First-principles data

compound  symmetry  theory  result
Hf2CAs  P63/mmc  GGA-PBEsol  cell volume V (Z = 2) 123.6 Å³
Fe$_2$S$_3$  R-3c, No. 167  rSCAN  volume of the unit cell (hexagonal axes) 411.2 Å³; number of atoms in the cell 30; volume per atom 13.71 Å³
InP  -  r²SCAN  unit-cell volume 205.9 Å³; number of atoms in the cell 8
SbGaSe$_2$Te  R3m, No. 160  PBE+D3(BJ)  cell volume V (hexagonal axes, Z = 3) 376.9 Å³
ZrPd$_3$  I4/mmm, No. 139  SOGGA  cell volume (8 atoms) 124.8 Å³
PtAgAu  C2/m, No. 12  r²SCAN  volume of the conventional unit cell 199.0 Å³; number of atoms in the cell 12
beta-HgS  F-43m, No. 216  PBE+D3(BJ)  unit cell volume (8 atoms) 208.5 Å³; volume per atom 26.07 Å³
Ag2CdSnS4  I-42m  PET-MAD-S 1.6 (machine-learned potential)  unit cell volume 393.6 Å³; number of formula units Z 2
Ga2AsBi  P-4m2  GGA-PBEsol  volume of the conventional unit cell (Z = 1) 87.90 Å³
In$_3$Ta$_3$O$_6$(BO$_3$)$_2$  P31m, No. 157  r2SCAN+rVV10  unit-cell volume (20 atoms) 266.2 Å³
Be2(PO4)F  C2/c  r²SCAN  unit-cell volume 367.0 Å³; number of formula units Z 4; volume per atom 11.47 Å³
CaIr$_2$Sn$_7$  I4/mmm, No. 139  r²SCAN  cell volume (Z = 2) 468.5 Å³
TiAu$_3$Al$_8$  C222, No. 21  MACE-MPA-0 (machine-learned potential)  cell volume 428.8 Å³; number of atoms in the cell 24
GdOF  P4/nmm, No. 129  SevenNet-0 (machine-learned potential)  unit cell volume 75.15 Å³; number of atoms in the cell 6; volume per atom 12.53 Å³
Si$_5$C$_3$Ge$_2$  P3m1, No. 156  PET-MAD-S 1.6 (machine-learned potential)  volume of the conventional unit cell 138.6 Å³; number of formula units Z 1
Pb$_2$OF$_2$  P4$_2$/nmc, No. 137  r²SCAN  volume of the unit cell 375.5 Å³; number of formula units Z 4; volume per atom 18.78 Å³
Si  -  MACE-MPA-0 (machine-learned potential)  unit cell volume 163.4 Å³; number of atoms in the cell 8
Nb5Cr4Fe  P4/mmm  r2SCAN+rVV10  unit cell volume (Z = 1) 146.9 Å³
zinc-blende SiGe  -  r²SCAN  unit cell volume (8 atoms) 170.4 Å³; volume per atom 21.30 Å³
HfTi$_2$AlN  Cmcm, No. 63  r²SCAN  volume of the conventional unit cell 295.0 Å³; number of formula units Z 4; volume per atom 14.75 Å³
cubic BAs  F-43m, No. 216  GGA-PBE  volume of the unit cell (Z = 4) 111.0 Å³
CoPt4  I4/m  HSE  unit cell volume (Z = 2) 148.4 Å³; volume per atom 14.84 Å³
V$_5$CrSi$_2$  P-4m2, No. 115  r²SCAN  volume of the unit cell 100.5 Å³; number of atoms in the cell 8
HfZr$_2$Fe$_9$  R-3m, No. 166  r²SCAN  unit-cell volume (hexagonal axes) 509.9 Å³; number of formula units Z 3